Simulation summary

LaZnIn in P63/mmc, #194 by r2SCAN → average La Bader charge 1.40 e, average Zn Bader charge -0.48 e, average In Bader charge -0.91 e
Zn2MnSbO6 in P1, #1 by r²SCAN+U → C45 -7.3 GPa, C46 1.5 GPa, C56 1.5 GPa
Ru2GaAl in P4/mmm, #123 by r2SCAN → zz component of the Ru electric-field-gradient tensor in its principal axis system -0.09 ×10²¹ V/m², electric field gradient asymmetry η at the ruthenium nucleus 0.00, absolute value of eQV_zz/h at the ruthenium nucleus 0.996 MHz, highest nuclear quadrupole resonance frequency of ruthenium 0.299 MHz, zz component of the Ga electric-field-gradient tensor in its principal axis system -0.45 ×10²¹ V/m², electric field gradient asymmetry η at the gallium nucleus 0.00
melt-quenched amorphous Ta2O5–SiO2 (57.5 mol% Ta2O5, 42.5 mol% SiO2) by r²SCAN+rVV10 (remark: a learned potential made the glass) → minimum thermal conductivity at room temperature (Cahill-Pohl model) 0.70 W m-1 K-1, Cahill-Pohl minimum thermal conductivity at high temperature 0.75 W m-1 K-1, longitudinal speed of sound 3.73 km/s, vT 2.20 km/s